crystal, symmetry, system, method, remark, result
La1 O1 P1 Ti1, P4/nmm, -, r2SCAN, -, 450 nm reflectance 26 %; 550 nm reflectance 22 %; 633 nm reflectance 19 %; 650 nm reflectance 20 %
Ni1 Pt3, Cmmm, -, r2SCAN, -, ΔEf -0.09 eV/atom
Al3 Pt1 Y4, Pmm2, -, MACE-MPA-0 (machine-learned potential), -, G_VRH 25.56 GPa; E_Hill 66.83 GPa; VRH Poisson's ratio 0.307; isotropic aggregate VP 4.120 km/s; transverse acoustic velocity vT in polycrystalline form 2.172 km/s; Debye characteristic temperature from elastic data 249.9 K
Mo2 Ta5, P-1, -, r2SCAN, -, spectral width of the hyperbolic regime 0.00 eV; average interband ε₂ between 800 and 2500 nm 32
V2MoO8, Cmm2, electrons, HSE06 + SOC, -, maximum power factor divided by relaxation time at 300 K with a Seebeck coefficient magnitude of at least 100 μV/K 8.3 ×10¹⁰ W/(m K² s)
Ge1 Rh1 Sc1, P-62m, constrained to the ScCuGe lattice, r2SCAN+rVV10, -, calculated E_gap 0.00 eV
disilicon dinitride oxide, Pbcn, point defect He_i, r2SCAN, -, binding energy (BE) of one additional He atom -0.34 eV; ΔV_rel(He_i) 3.9 Å³; change in total magnetic moment of the cell on adding one He atom 0.00 μB
In6 O12 Re1, R-3, -, r2SCAN, -, magnetization M 0.00 μB/atom
Ba2VS3F2, Pnma, -, r2SCAN, -, max. phonon frequency 526 cm^-1; average phonon frequency 193 cm^-1; Debye temperature from the mean phonon frequency 371 K; maximum phonon gap width Δω_max 33 cm^-1; ZPVE 36.0 meV/atom; isochoric specific heat capacity (298 K) 0.397 J/g·K
B1 In2 Ir6, Fm-3m, -, r2SCAN, -, bulk modulus K 270 GPa
La5Si3 on In2AsP(110), -, -, r2SCAN with HSE06 band edges, this method failed its lab check, electron barrier height 0.04 eV; hole barrier height 0.71 eV
Au2 Ta1 Zn1, P4/mmm, -, r2SCAN, -, magnitude of the Zn quadrupole coupling constant 0.806 MHz; highest nuclear quadrupole resonance frequency of zinc 0.242 MHz
3C-SiC, F-43m, "P on Si's site, in the growth that favours it most", r2SCAN with HSE06 band edges, further charges may be stable, formation energy for EF in the middle of the band gap -0.32 eV
Ga4 Hg1 P4 Se1, R3m, "(0001) biaxial strain, ε = -0.75%", optB86b-vdW, -, calculated E_gap 0.68 eV
B2 F10 H1 Yb1, P2_1/m, -, r2SCAN, -, EFG Vzz (H) 3.17 ×10²¹ V/m²; EFG asymmetry (H) 0.04; magnitude of the H quadrupole coupling constant 0.219 MHz; highest nuclear quadrupole resonance frequency of hydrogen 0.166 MHz
As1 O5 Pb1 Sc1, C2/c, -, r2SCAN, -, effective hole mass parallel to b 0.95 m_e; hole effective mass at 9° from the normal to the ab plane 2.3 m_e; hole band mass in a direction inclined at 9° to [100] 3.7 m_e
EuSiF6, R-3m, -, r2SCAN, -, magnetization M 0.88 μB/atom
normal spinel magnesium orthostannate, Fd-3m, at a temperature of 600 K, r2SCAN, -, κ_lat 13 W/m-K; lattice thermal conductivity κl in the absence of isotopic disorder 13 W/m-K; lattice thermal conductivity κL for 100 nm grains 8.0 W/m-K; lattice thermal diffusivity 3.8 mm²/s; ρc_v 3.39 MJ/(m³ K); heat-capacity-weighted anharmonic phonon linewidth as a percentage of frequency 2.9
In4 N1 P3, Amm2, -, r2SCAN+rVV10, -, ΔEf -0.18 eV/atom
Hg1 P1 Sb1, P3m1, -, r2SCAN+rVV10, -, B/G 2.30; longitudinal wave velocity 2.72 km/s; shear wave velocity 1.43 km/s; average elastic wave velocity vm 1.60 km/s; Debye temperature θD 165 K; theoretical minimum κL 0.37 W/m-K
Cd1 Cs1 Sm1 Te3, Cmcm, -, r2SCAN+rVV10, -, isochoric specific heat capacity (298 K) 0.189 J/g·K
La8Sb5As, I-4, -, r2SCAN+rVV10, -, bare plasma frequency ωpl 1.94 eV; rms electron group velocity at EF 2.00 ×10⁵ m/s; figure of merit ρ0λ 27.6 ×10⁻¹⁶ Ω m²; minimum plasma frequency 1.71 eV; highest plasma frequency ωp in any direction 2.05 eV; ρλ product along the best axis 25.2 ×10⁻¹⁶ Ω m²
CdI2-type hafnium(IV) selenide, -, holes, PBEsol on HSE06 bands + SOC, -, maximum phonon energy 27 meV
"Al0.75Ga0.25Sb–Zn0.9375Mg0.0625Se0.1875Te0.8125 heterointerface, coherently strained to (110)-oriented GaSb", -, -, HSE06 + SOC, -, VBO (Al0.75Ga0.25Sb − Zn0.9375Mg0.0625Se0.1875Te0.8125) 0.673 eV; calculated band gap Eg of Al0.75Ga0.25Sb 1.339 eV; calculated band gap Eg of Zn0.9375Mg0.0625Se0.1875Te0.8125 1.771 eV
Mn1 N2 Sr1, P2_1/c, at a temperature of 300 K, r2SCAN, -, "κ_lat (a axis) 2.7 W/m-K; κL,b 2.3 W/m-K; κph ∥ c 2.4 W/m-K"
Ba2SiSb4, I-42d, -, r2SCAN, -, ΔEf -0.69 eV/atom
defect chalcopyrite cadmium indium telluride, I-4, at a temperature of 300 K, r2SCAN+rVV10, -, frequency below which phonons contribute 50% of κL in 100 nm grains 31 cm^-1; frequency below which phonons contribute 90% of κL in 100 nm grains 55 cm^-1
In3AlN3Sb, Pmm2, -, LDA, -, minimum optical phonon frequency ω_min at the Γ point (imaginary modes negative) 72.20 cm^-1
Al1 C1 Sc1 Zr2, P4/mmm, -, r2SCAN, -, average Bader volume of Sc 11.4 Å³; average Bader volume of Zr 16.8 Å³; average Bader volume of Al 30.9 Å³; average Bader volume of C 15.6 Å³
Ir3PdSn4, P2/m, -, r2SCAN, -, second-order elastic constant C46 -1.4 GPa
Ba3MgTa2S9, P-3m1, -, mBJ, -, calculated E_gap 0.98 eV
Sn5S2SeTe2, R-3m, on the lattice of Ge5S2SeTe2, r2SCAN, -, average nearest-neighbour interatomic distance 2.803 Å; average Sn-site bond length (6 nearest neighbors) 2.839 Å